Computed values

compound; space group; theory; total moment μ_tot [μB per formula unit]
CaNiAu5As3; Cmc21; r2SCAN meta-GGA; 0.00